First-principles data

Q: What does r2SCAN give for orthorhombic K2NaFeO3 (potassium sodium iron oxide) in Cmme?
A: The magnetic moment is 0.00 μB/formula unit.

Task: estimate the r2SCAN result for monoclinic CsSi8H in P21/m.
Answer: net magnetic moment 0.00 μB/formula unit

Q: What does r²SCAN+U give for triclinic NaAgCuF5 (sodium silver copper fluoride) in P-1?
A: The magnetic moment per formula unit is 0.00 μB.

Task: estimate the r²SCAN+U result for monoclinic Mn2HF3 in Cc.
Answer: magnetic moment per formula unit 0.00 μB

Task: estimate the r2SCAN result for rhombohedral Hf-Ni-Ga compound Hf2NiGa3 in R-3m.
Answer: magnetic moment 0.00 μB/formula unit

Task: estimate the r2SCAN result for K7GdO5 in P1 (remark: the magnetic order is undecided).
Answer: magnetic moment 7.00 μB per formula unit

Q: What does r2SCAN give for Mg2Sc2Co in I4/mmm (remark: other calculations of this phase find no net moment)?
A: The total magnetization per formula unit is 1.09 μB.

Task: estimate the r2SCAN result for cubic Pt-Cd-Zn compound PtCd2Zn2 in Pn-3m.
Answer: total magnetic moment 0.00 μB per formula unit

Q: What does r2SCAN give for cubic Nb-Pd compound Nb3Pd in Pm-3n?
A: The net magnetic moment is 0.00 μB per formula unit.

Task: estimate the r2SCAN result for EuBN in Cmcm.
Answer: magnetic moment per formula unit 0.00 μB

Task: estimate the r²SCAN+U result for monoclinic KSr2CoO4 (potassium strontium cobalt oxide) in C2/c.
Answer: net magnetic moment 4.0 μB per formula unit

Q: What does r²SCAN+rVV10 give for NaY3SiS7 in P63?
A: The net moment per formula unit is 0.00 μB.

Task: estimate the r²SCAN+rVV10 result for triclinic Ca2Ge3Cl2F12 in P1.
Answer: magnetic moment per formula unit 0.00 μB

Task: estimate the PBE+D2 result for hexagonal Mn2PI in P-6m2 (remark: not the ground state).
Answer: total magnetization per formula unit 6.29 μB

Task: estimate the r2SCAN result for cubic Li-Y compound LiY in Fd-3m.
Answer: net magnetic moment 0.00 μB per formula unit

Task: estimate the r2SCAN result for Be2Si5O12 in C2.
Answer: total magnetic moment 0.00 μB per formula unit

Task: estimate the HSE06 result for tetragonal Ru-Ir-Co compound RuIr2Co in I4/mmm.
Answer: total magnetic moment 2.33 μB/formula unit

Q: What does r²SCAN+U give for tetragonal Cr2RuO6 (chromium ruthenium oxide) in P42/mnm?
A: The total magnetic moment per formula unit is 2.00 μB.

Q: What does r2SCAN give for rhombohedral Sc-Mn-Fe compound Sc2MnFe3 in R-3m?
A: The total spin moment per formula unit is 0.00 μB.

Q: What does r2SCAN give for CsRb2LiW2O8 in P-3m1?
A: The net moment per formula unit is 0.00 μB.

Task: estimate the r2SCAN result for monoclinic U2BN in P21/m.
Answer: net magnetic moment 0.00 μB/formula unit

Task: estimate the r2SCAN result for cubic Hf-Pd-Sn compound Hf8Pd9Sn7 in F-43m.
Answer: net magnetic moment 0.00 μB per formula unit

Q: What does LDA give for orthorhombic Pt-Ir-Al-Co compound Pt6Ir4AlCo in Amm2 (remark: not the ground state)?
A: The magnetic moment is 2.32 μB per formula unit.

Task: estimate the r2SCAN result for orthorhombic Sc3AlC4 (scandium aluminum carbide) in Immm.
Answer: net moment per formula unit 0.00 μB

Task: estimate the PBE result for cubic Laves phase LuCo2 in Fd-3m.
Answer: magnetic moment 1.95 μB/formula unit

Q: What does r²SCAN+rVV10 give for rhombohedral MgSc2MnO6 (magnesium scandium manganese oxide) in R-3?
A: The total spin moment is 3.0 μB per formula unit.

Q: What does r²SCAN+rVV10 give for rhombohedral ThNF in R-3m?
A: The total magnetic moment is 0.00 μB per formula unit.

Q: What does r2SCAN give for monoclinic Ca8Ga15AlO32 (calcium gallium aluminum oxide) in Pm?
A: The net moment is 0.00 μB/formula unit.

Task: estimate the r2SCAN result for tetragonal Mn-Co compound MnCo in P4/mmm.
Answer: magnetic moment 0.13 μB/formula unit

Task: estimate the r2SCAN result for Sr2NiSbO6 in R-3.
Answer: total magnetic moment 1.0 μB/formula unit

Task: estimate the AM05 result for monoclinic Co-Fe compound CoFe in P21/m.
Answer: total magnetic moment 4.30 μB/formula unit

Q: What does r²SCAN+rVV10 give for In2Te5(II)?
A: The total spin moment per formula unit is 0.00 μB.